Calculated properties

We ran r2SCAN+rVV10 on monoclinic Cs2NdScS4 (P2/c) and found that its conventional cell volume is 451.4 Å³ and its number of formula units Z is 2.
We ran GGA-PBEsol on orthorhombic Fr2Cs6Te3Se (Fmm2) and found that its volume of the conventional unit cell is 2632 Å³, its number of formula units Z is 4 and its volume per atom is 54.84 Å³.
We ran r²SCAN on cubic NaSrPd6Si (F-43m) and found that its volume of the conventional unit cell (36 atoms) is 633.6 Å³.
When orthorhombic CaSiPAs (I212121) is calculated with GGA-PBEsol, the unit cell volume (Z = 4) is 355.5 Å³.
We ran r2SCAN+U+rVV10 on rhombohedral CoSnF7 (R-3) and found that its volume of the unit cell (hexagonal axes, 162 atoms) is 2015 Å³.
We ran r²SCAN on tetragonal Rh3Co5 (I-4m2) and found that its unit-cell volume is 197.6 Å³, its number of formula units Z is 2 and its volume per atom is 12.35 Å³.
When monoclinic Yb6Ni3Al7O24 (C2/c) is calculated with r2SCAN+U, the volume of the conventional unit cell (160 atoms) is 1715 Å³ and the volume per atom is 10.72 Å³.
We ran SG4 on orthorhombic NbPb2 (Fddd) and found that its cell volume (48 atoms) is 1129 Å³.
We ran GGA-PBEsol on trigonal ReWMoO9 (P3m1) and found that its unit-cell volume (Z = 1) is 163.1 Å³.
When In2AlGaO6 (Cm) is calculated with SevenNet-0 (machine-learned potential), the unit-cell volume is 250.8 Å³, the number of atoms in the cell is 20 and the volume per atom is 12.54 Å³.
When orthorhombic MgTe2O5 (Pbcn) is calculated with PBE0, the unit cell volume (Z = 4) is 468.2 Å³.
When monoclinic CaNdMnTiO6 (Pc) is calculated with r²SCAN, the unit cell volume (Z = 2) is 230.2 Å³ and the volume per atom is 11.51 Å³.